## sodium titanium phosphide Na2TiP2 (space group Ibam), (010)-oriented surface, atoms: as cut, against: CdTe
band alignment (HSE06, as a correction to r2SCAN+rVV10) results
barrier for electrons from CdTe by HSE06: 1.73 eV
barrier for holes from CdTe by HSE06: -2.41 eV
limiting barrier from CdTe by HSE06: -2.41 eV